DFT results

Q: What does r2SCAN+rVV10 give for rhombohedral Nd₇NiBr₁₂ in R3̄?
A: The total magnetic moment μ_tot excluding 4f electrons is 0.00 μB per formula unit.